According to r²SCAN, Ba2MgO6Ta (Fm-3m) has a cell volume V of 551.2 Å³ and a number of atoms in the cell of 40.